orthorhombic SrUO4 by DFT-r2SCAN → RMS atomic displacement (O, a axis, 298 K) 0.102 angstrom, rms vibrational amplitude of O in the b direction at 298 K 0.117 angstrom, u_rms,∥c(O, 298 K) 0.111 angstrom
SrCaLaBiO6 (Pc) by DFT-r2SCAN → RMS atomic displacement (O, a axis, 298 K) 0.095 angstrom, rms vibrational amplitude of O in the b direction at 298 K 0.094 angstrom, u_rms,∥c(O, 298 K) 0.098 angstrom
orthorhombic CaVO3 (Pnma, No. 62) by r2SCAN+U → RMS atomic displacement (O, a axis, 298 K) 0.078 angstrom, rms vibrational amplitude of O in the b direction at 298 K 0.081 angstrom, u_rms,∥c(O, 298 K) 0.078 angstrom
trigonal Hf2SeS3 (P-3m1, No. 164) by r2SCAN+rVV10 → u_rms,∥c(Hf, 298 K) 0.122 angstrom, Hf RMS displacement ⊥ c at 298 K 0.077 angstrom, u_rms,∥c(Se, 298 K) 0.097 angstrom, Se RMS displacement ⊥ c at 298 K 0.087 angstrom, u_rms,∥c(S, 298 K) 0.100 angstrom, S RMS displacement ⊥ c at 298 K 0.086 angstrom
triclinic Sr2MnN3 (P-1, No. 2) by DFT-r2SCAN → RMS atomic displacement (Sr, a axis, 298 K) 0.096 angstrom, rms vibrational amplitude of Sr in the b direction at 298 K 0.081 angstrom, u_rms,∥c(Sr, 298 K) 0.082 angstrom, RMS atomic displacement (Mn, a axis, 298 K) 0.072 angstrom, rms vibrational amplitude of Mn in the b direction at 298 K 0.066 angstrom, u_rms,∥c(Mn, 298 K) 0.064 angstrom
monoclinic LaBiO4 (P2_1/c, No. 14) by DFT-r2SCAN → RMS atomic displacement (O, a axis, 298 K) 0.097 angstrom, rms vibrational amplitude of O in the b direction at 298 K 0.090 angstrom, u_rms,∥c(O, 298 K) 0.093 angstrom
monoclinic Ba2LaWO6 (C2/m, No. 12) by r2SCAN+U → RMS atomic displacement (Ba, a axis, 298 K) 0.111 angstrom, rms vibrational amplitude of Ba in the b direction at 298 K 0.107 angstrom, u_rms,∥c(Ba, 298 K) 0.099 angstrom, RMS atomic displacement (La, a axis, 298 K) 0.090 angstrom, rms vibrational amplitude of La in the b direction at 298 K 0.076 angstrom, u_rms,∥c(La, 298 K) 0.078 angstrom
monoclinic AgAuS2 (C2/m, No. 12) by r2SCAN+rVV10 → RMS atomic displacement (S, a axis, 298 K) 0.141 angstrom, rms vibrational amplitude of S in the b direction at 298 K 0.102 angstrom, u_rms,∥c(S, 298 K) 0.122 angstrom
monoclinic InGaAl2O6 (C2/c, No. 15) by DFT-r2SCAN → RMS atomic displacement (In, a axis, 298 K) 0.102 angstrom, rms vibrational amplitude of In in the b direction at 298 K 0.066 angstrom, u_rms,∥c(In, 298 K) 0.057 angstrom, RMS atomic displacement (Ga, a axis, 298 K) 0.081 angstrom, rms vibrational amplitude of Ga in the b direction at 298 K 0.068 angstrom, u_rms,∥c(Ga, 298 K) 0.060 angstrom
Mg2V3O8 (C2/m) by r2SCAN+U → RMS atomic displacement (Mg, a axis, 298 K) 0.077 angstrom, rms vibrational amplitude of Mg in the b direction at 298 K 0.085 angstrom, u_rms,∥c(Mg, 298 K) 0.084 angstrom, RMS atomic displacement (V, a axis, 298 K) 0.071 angstrom, rms vibrational amplitude of V in the b direction at 298 K 0.071 angstrom, u_rms,∥c(V, 298 K) 0.064 angstrom
hexagonal La3BeVS7 (P6_3, No. 173) by DFT-r2SCAN → u_rms,∥c(La, 298 K) 0.107 angstrom, La RMS displacement ⊥ c at 298 K 0.092 angstrom, u_rms,∥c(Be, 298 K) 0.092 angstrom, Be RMS displacement ⊥ c at 298 K 0.107 angstrom, u_rms,∥c(V, 298 K) 0.081 angstrom, V RMS displacement ⊥ c at 298 K 0.086 angstrom
monoclinic AgCrHfS4 (Cm, No. 8) by DFT-r2SCAN → RMS atomic displacement (Ag, a axis, 298 K) 0.154 angstrom, rms vibrational amplitude of Ag in the b direction at 298 K 0.291 angstrom, u_rms,∥c(Ag, 298 K) 0.184 angstrom, RMS atomic displacement (Cr, a axis, 298 K) 0.094 angstrom, rms vibrational amplitude of Cr in the b direction at 298 K 0.081 angstrom, u_rms,∥c(Cr, 298 K) 0.083 angstrom
Al2IrO6 (P42/mnm) by DFT-r2SCAN → u_rms,∥c(Al, 298 K) 0.054 angstrom, Al RMS displacement ⊥ c at 298 K 0.060 angstrom, u_rms,∥c(Ir, 298 K) 0.041 angstrom, Ir RMS displacement ⊥ c at 298 K 0.044 angstrom, u_rms,∥c(O, 298 K) 0.059 angstrom, O RMS displacement ⊥ c at 298 K 0.065 angstrom
alpha-WSi2 by DFT-r2SCAN → u_rms,∥c(W, 298 K) 0.041 angstrom, W RMS displacement ⊥ c at 298 K 0.043 angstrom, u_rms,∥c(Si, 298 K) 0.053 angstrom, Si RMS displacement ⊥ c at 298 K 0.060 angstrom
CaAgF4 (I4/mcm) by DFT-r2SCAN → u_rms,∥c(Ag, 298 K) 0.077 angstrom, Ag RMS displacement ⊥ c at 298 K 0.092 angstrom, u_rms,∥c(Ca, 298 K) 0.087 angstrom, Ca RMS displacement ⊥ c at 298 K 0.085 angstrom, u_rms,∥c(F, 298 K) 0.112 angstrom, F RMS displacement ⊥ c at 298 K 0.108 angstrom
orthorhombic SCl2 (P2_12_12_1, No. 19) by r2SCAN+rVV10 → RMS atomic displacement (S, a axis, 298 K) 0.178 angstrom, rms vibrational amplitude of S in the b direction at 298 K 0.166 angstrom, u_rms,∥c(S, 298 K) 0.177 angstrom, RMS atomic displacement (Cl, a axis, 298 K) 0.214 angstrom, rms vibrational amplitude of Cl in the b direction at 298 K 0.176 angstrom, u_rms,∥c(Cl, 298 K) 0.182 angstrom